Simulation summary

Formula	Space group	Theory	Magnetic moment per formula unit [μB]
Heusler Pd₂TiIn	-	rev-vdW-DF2	0.00
Ca2Pt3Sb4	I4/mmm	r²SCAN	0.00
LiTiF4	I41/a	r²SCAN	1.00
Mg₃TeSe₂	Imm2	HSEsol	0.00